Calculated properties

crystal & symmetry & system & functional & remark & result \\
\hline
BiScO3 & C2/c & - & G₀W₀@r2SCAN (with r2SCAN's spin-orbit coupling added) & - & calculated minimum direct band gap (G0W0+SOC) 4.12 eV; calculated energy difference between the lowest direct and fundamental quasiparticle gaps (G₀W₀ including spin–orbit coupling) 0.16 eV \\
Li$_2$Na$_3$I$_3$Br$_2$ & No. 139 & - & r2SCAN+rVV10 & - & volume 30 Å^3/atom \\
BeCd2ZnS4 & R3m & - & HISS & - & calculated minimum direct band gap 3.072 eV \\
sodium scandium bromide Na$_3$ScBr$_6$ & No. 163 & - & r2SCAN+rVV10 & - & Sc–Br nearest-neighbor distance 2.66 Å; Na–Br nearest-neighbor distance 2.88 Å \\
delafossite AgLuO$_2$ & No. 166 & - & r2SCAN & - & crystallographic density D$_x$ 8.38 g/cm^3; decomposition energy ΔE$_d$ (compound minus competing phases) -4 meV atom⁻¹; cohesive energy of the solid 5.69 eV atom⁻¹ \\
LiMgPdSn-type CoFeMnSi & - & - & r2SCAN & - & Drude plasma frequency 1.46 eV; root mean square (RMS) electron velocity on the Fermi surface 1.85 ×10⁵ m/s; figure of merit ρ$_{0λ}$ 48.5 ×10⁻¹⁶ Ω m²; spin polarization P of the electric current 100 % \\
WMo2O6 & P42/mnm & (110) surface & r2SCAN & - & electron work function 5.0 eV \\
Mg2ZnO3 & P42/mmc & - & r2SCAN & - & isotropic average of the lattice thermal conductivity tensor at 300 K 26.93 W/mK; lattice contribution to the thermal conductivity normal to the c axis at 300 K 24.77 W/mK; lattice thermal conductivity κ$_L$ along c at 300 K 31.25 W/mK; orientation-averaged phonon thermal conductivity at 300 K for isotopically pure material 28.23 W/mK \\
CuAsN$_2$ & No. 122 & on the lattice of CuPN2 & M06-HF & - & calculated band gap 9.7 eV \\
C$_2$ClNO & No. 2 & at 3 GPa & r2SCAN+D3(BJ) & - & lattice constant a 3.616 Å; b-axis lattice constant 6.318 Å; unit-cell parameter c 6.525 Å; crystallographic density D$_x$ 2.091 g/cm^3; average nearest-neighbor distance 1.281 Å; minimum first-shell distance around Cl 1.721 Å \\
calcium copper fluoride CaCuF$_4$ & No. 140 & - & r2SCAN & - & distance to the convex hull 0.0 meV atom⁻¹; cohesive energy of the solid 4.64 eV atom⁻¹; crystallographic density D$_x$ 3.99 g/cm^3 \\
ErPdP & Pnma & holes & r2SCAN + SOC & The undoped crystal's own electrons and holes change the coefficient by 10 μV/K or more up to 10¹⁹ per cm³ at 300 K, up to 10²⁰ at 600 K and up to 10²⁰ at 900 K, and the second set's often at heavier doping and lower temperature too. Those values, of which some even have their sign reversed, hang on the overlap, and on giving electrons and holes the same relaxation time. r2SCAN can close a real gap. In the DFT code and without spin-orbit coupling, HSE06 gives these bands no gap & Seebeck coefficient S at T = 900 K and doping concentration 1e+18 cm⁻³ -33 μV/K; Seebeck coefficient S at T = 900 K and doping concentration 1e+19 cm⁻³ -28 μV/K; Seebeck coefficient S at T = 900 K and doping concentration 1e+20 cm⁻³ 21 μV/K; Seebeck coefficient S at T = 900 K and doping concentration 1e+21 cm⁻³ 46 μV/K \\
potassium gold uranium selenide KAuUSe$_3$ & No. 63 & - & r2SCAN+rVV10 & - & m$_e$* along c 1.2 m0; electron mass parallel to the a-axis 6.5 m0 \\
Ga$_2$CuAsSe$_2$ & No. 119 & - & r2SCAN+rVV10 & - & formation energy -0.5 eV atom⁻¹ \\
manganese vanadium selenide MnV$_4$Se$_8$ & No. 216 & - & r2SCAN & - & one-dimensional r.m.s. amplitude of vibration of manganese atoms at 298 K 0.093 Å; one-dimensional r.m.s. amplitude of vibration of vanadium atoms at 298 K 0.085 Å; one-dimensional r.m.s. amplitude of vibration of selenium atoms at 298 K 0.089 Å \\
hafnium aluminum boride Hf$_3$AlB$_8$ & No. 191 & - & r2SCAN & - & absorption cross section per unit volume of a small sphere in water from 400 to 700 nm 13 μm²/μm³; absorption cross section per unit volume of a small sphere in water from 700 to 1350 nm 5.2 μm²/μm³ \\
CaLaAuGa & F-43m & - & HSE06 & - & elastic tensor component C$_{44}$ 32.40 GPa; ν$_H$ 0.311; v$_L$ (polycrystal) 3.479 km s⁻¹; transverse acoustic velocity v$_T$ in polycrystalline form 1.821 km s⁻¹; elastic Debye temperature θ$_D$ 204.9 K \\
La$_2$Rh$_2$Zn intermetallic & No. 71 & - & r2SCAN & - & ε$_2$^inter(3 eV) 19; ε$_2$^inter(5 eV) 6.8 \\
TiNi$_7$ intermetallic & No. 187 & - & r2SCAN & - & highest magnetic moment on any atom 0.72 Bohr magnetons; magnetisation μ$_{0M}$ 0.32 T; spin polarization ratio at the Fermi energy (absolute value) 76 %; FM stabilisation energy against the most favourable competing order 8 meV per magnetic atom \\
AlCu$_2$BS$_4$ & No. 82 & (110) face, terminated by CuBS$_2$ over S, from the bulk band edges & r2SCAN & - & VBM depth below vacuum 5.6 eV \\
rubidium iridium chloride RbIrCl$_6$ & No. 166 & - & r2SCAN+rVV10 & - & electric field gradient V$_{zz}$ at Rb -1.97 ×10²¹ V/m²; Rb quadrupolar asymmetry parameter η$_Q$ 0.00; modulus of the rubidium nuclear quadrupole coupling e²Qq/h 6.37 MHz; frequency of the uppermost Rb NQR line 3.18 MHz; electric field gradient V$_{zz}$ at Cl 21.7 ×10²¹ V/m²; Cl quadrupolar asymmetry parameter η$_Q$ 0.34 \\
RuAu$_3$ intermetallic & No. 187 & - & PBEsol+DMFT & - & highest long-lived on-site d-electron moment in the paramagnetic (PM) phase 0.711 Bohr magnetons; highest instantaneous on-site magnetic moment of the d electrons 1.716 Bohr magnetons; quasiparticle mass enhancement factor m*/m$_b$ 1.598 \\
Sc$_2$MnPd$_5$ intermetallic & No. 55 & - & r2SCAN & - & crystallographic density D$_x$ 8.85 g/cm^3 \\
chalcopyrite magnesium silicon diphosphide & - & - & r2SCAN & - & mean static relative permittivity ε$_s$ 10.1; average polar optical phonon energy ħω_po 55 meV; average phonon energy 37 meV \\